Task: estimate the DFT (LDA) result for Rh3Ni3Ru2Al8 in P4/mmm (P4/mmm order with 83% unlike pairs) (remark: doubtful: it includes the strain energy of another functional's geometry).
Answer: E − E(P4/mmm order, 50% unlike pairs) 17.04 meV per atom